When KP2TeO8 [P-3] is calculated with r2SCAN, the electron band mass is 2.50 m_0. We ran r2SCAN+rVV10 on Cs6HF5 [C2/m] and found that its electron band mass is 0.65 m_0.